{"compound": "orthorhombic AlCoFe2 (001) surface", "space_group": "Immm", "method": "DFT-r2SCAN", "surface energy γ [J m⁻²]": 2.3}
{"compound": "orthorhombic ScErS3 (121) surface", "space_group": "Pnma", "method": "DFT-r2SCAN", "surface energy γ [J m⁻²]": 0.7}
{"compound": "monoclinic NbCrSe5 (100) surface", "space_group": "P2_1/m", "system": "Se-terminated, with Se and Se beneath", "method": "r2SCAN+rVV10", "surface energy γ [J m⁻²]": 0.2}
{"compound": "C15 ZrV2", "space_group": "Fd-3m", "system": "(211) surface", "method": "DFT-PBEsol", "surface energy γ [J m⁻²]": 2.3}
{"compound": "orthorhombic Cs3AsTe4 (011) surface", "space_group": "Pnma", "method": "r2SCAN+rVV10", "remark": "may be polar", "surface energy γ [J m⁻²]": 0.3}
{"compound": "cubic Ni4CoHf (311) surface", "space_group": "F-43m", "method": "DFT-r2SCAN", "surface energy γ [J m⁻²]": 2.4}
{"compound": "monoclinic Ga6P5Sb (010) surface", "space_group": "Cm", "system": "17.6 Å thin film", "method": "DFT-HSE06", "surface energy γ [J m⁻²]": 0.9}
{"compound": "RuSeTe", "space_group": "P21/c", "system": "(100) surface, 12.3 Å film", "method": "DFT-HSE06", "surface energy γ [J m⁻²]": 0.9}
{"compound": "Ca2PdIn3", "space_group": "Cm", "system": "(31-2) surface", "method": "DFT-r2SCAN", "surface energy γ [J m⁻²]": 0.8}
{"compound": "hexagonal Hf4C2AsS (11-20) surface", "space_group": "P-6m2", "system": "6.7 Å thin film", "method": "DFT-PBEsol", "surface energy γ [J m⁻²]": 2.5}
{"compound": "Na2BiSbSe4", "space_group": "Cm", "system": "(13-3) surface", "method": "DFT-r2SCAN", "surface energy γ [J m⁻²]": 0.3}
{"compound": "wurtsalt ZrZnN2 (10-11) surface", "method": "r2SCAN+rVV10", "remark": "may be polar", "surface energy γ [J m⁻²]": 1.9}
{"compound": "Hg2SnGeAs4", "space_group": "I-4", "system": "(102) surface", "method": "r2SCAN+rVV10", "surface energy γ [J m⁻²]": 0.6}
{"compound": "tetragonal Hf3NdS6 (110) surface", "space_group": "I4_1/amd", "method": "r2SCAN+rVV10", "surface energy γ [J m⁻²]": 0.7}
{"compound": "Ba2ZnWO6", "space_group": "Fm-3m", "system": "(331) surface", "method": "DFT-r2SCAN", "surface energy γ [J m⁻²]": 1.1}
{"compound": "hexagonal W3CsTe3 (21-30) surface", "space_group": "P6_3/m", "method": "r2SCAN+rVV10", "surface energy γ [J m⁻²]": 0.3}
{"compound": "orthorhombic SnGa2MoTa8 (130) surface", "space_group": "Cccm", "method": "DFT-PBEsol", "surface energy γ [J m⁻²]": 2.4}
{"compound": "rhombohedral SbAsTe3 (11-20) surface", "space_group": "R3m", "method": "r2SCAN+rVV10", "surface energy γ [J m⁻²]": 0.5}
{"compound": "trigonal Al2Ta4CN (11-20) surface", "space_group": "P-3m1", "system": "4.5 Å thin film", "method": "DFT (LDA)", "remark": "doubtful: it includes the strain energy of another functional's geometry", "surface energy γ [J m⁻²]": 2.9}
{"compound": "orthorhombic InPd3 (100) surface", "space_group": "Pmmn", "system": "4.6 Å thin film", "method": "PET-OMat-S (machine-learned potential)", "surface energy γ [J m⁻²]": 1.1}
{"compound": "orthorhombic Be3CuBS5 (510) surface", "space_group": "C222_1", "method": "DFT-r2SCAN", "surface energy γ [J m⁻²]": 0.6}
{"compound": "cubic MnMg6O8 (211) surface", "space_group": "Fm-3m", "method": "DFT-r2SCAN", "surface energy γ [J m⁻²]": 2.3}
{"compound": "tetragonal InPd2Dy2 (210) surface", "space_group": "P4/mbm", "method": "DFT-r2SCAN", "surface energy γ [J m⁻²]": 1.3}
{"compound": "hexagonal AlNi2Tb (10-13) surface", "space_group": "P6_3/mmc", "system": "non-spin-polarized", "method": "DFT-r2SCAN", "surface energy γ [J m⁻²]": 1.5}
{"compound": "ScMn2BC", "space_group": "Cmcm", "system": "(001) surface, ending in half a plane of ScB over Mn", "method": "DFT-r2SCAN", "surface energy γ [J m⁻²]": 2.8}
{"compound": "NiGeSb", "space_group": "P21/c", "system": "(011) surface, no spin", "method": "DFT-r2SCAN", "surface energy γ [J m⁻²]": 0.8}
{"compound": "baddeleyite-type NbON (001) surface", "system": "N-terminated, with O beneath", "method": "DFT-r2SCAN", "surface energy γ [J m⁻²]": 1.6}
{"compound": "orthorhombic Bi2AlCs3 (001) surface", "space_group": "Pbca", "method": "r2SCAN+rVV10", "surface energy γ [J m⁻²]": 0.2}
{"compound": "K2U3O8(IO3)4", "space_group": "P-1", "system": "(010) surface", "method": "DFT-r2SCAN", "surface energy γ [J m⁻²]": 0.3}
{"compound": "triclinic Re2Fe2Ca3O12 (010) surface", "space_group": "P1", "method": "DFT-r2SCAN", "surface energy γ [J m⁻²]": 0.9}
{"compound": "rhombohedral Y2N (10-17) surface", "space_group": "R-3m", "method": "DFT-r2SCAN", "surface energy γ [J m⁻²]": 1.1}
{"compound": "monoclinic Li4P2O8·4H2O (10-1) surface", "space_group": "P2_1/c", "method": "r2SCAN+rVV10", "remark": "perhaps lowered by a distortion", "surface energy γ [J m⁻²]": 0.4}